DFT results

formula & space group & theory & result \\
\hline
MgSr & Pm-3m & MS-B86bl & unit cell volume (2 atoms) 76.22 Å³ \\
Cu1 Sc1 Si1 & Pnma, #62 & r²SCAN & unit cell volume (Z = 4) 186.5 Å³; volume per atom 15.54 Å³ \\
Ag1 Lu1 Te2 & P-3m1, #164 & rev-vdW-DF2 & unit cell volume 112.4 Å³; number of atoms in the cell 4 \\
Cu3 La2 Rh1 Sb4 & P-4m2, #115 & r²SCAN & unit cell volume 219.0 Å³; number of atoms in the cell 10 \\